* amorphous Ge$_{40}$Si$_{27}$Se$_{33}$: r²SCAN+rVV10 (remark: a learned potential made the glass; its conductivities tend to be high) Cahill-Pohl minimum thermal conductivity at 300 K 0.53 W/(m K), Cahill-Pohl minimum thermal conductivity at high temperature 0.56 W/(m K), longitudinal speed of sound 3.94 km/s, transverse speed of sound 2.29 km/s
* monoclinic sodium terbium dysprosium telluride (Na3Tb2DyTe6) [C2/m, No. 12]: r²SCAN+rVV10 shifted to the HSE06 gap refractive index at long wavelengths 2.62, electronic permittivity 6.88, refractive index at 589 nm 2.96, birefringence at long wavelengths 0.175, birefringence at 589 nm 0.318, onset of direct absorption at 1 per μm 2.86 eV
* MgNiO3 [R-3], at 600 K: r²SCAN+U lattice thermal conductivity within one 100 nm grain (a) 8.9 W/(m K), lattice thermal conductivity within one 100 nm grain (b) 8.9 W/(m K), lattice thermal conductivity within one 100 nm grain (c) 6.0 W/(m K)
* half-Heusler TaIrGe: DFT-PBEsol formation energy -0.59 eV per atom
* miguelromeroite (Mn$_{5}$(HAsO$_{4}$)$_{2}$(AsO$_{4}$)$_{2}$·4H$_{2}$O): r²SCAN+U shear modulus 33 GPa, Young's modulus 86 GPa
* GdAsTe [#62]: r²SCAN+rVV10 sizes of spin moments (with spin-orbit coupling, Gd) 7.02 μB
* Ba$_{2}$Ag$_{2}$TeSeF$_{2}$ [#99]: DFT-r2SCAN largest shear thickness coupling k2 0.0 %, largest clamped film e31f 0.06 C/m², largest harvesting figure 0.03 GPa
* ErBi$_{2}$O$_{4}$I [#123], at 300 kelvin: DFT-r2SCAN frequency below which heat is carried in 100 nm grains (50%) 74 cm-1, frequency below which heat is carried in 100 nm grains (90%) 314 cm-1